Q: What does r²SCAN give for tetragonal InTiTaO6 (space group P42nm)?
A: The atomic volume is 11.6 Å^3/atom.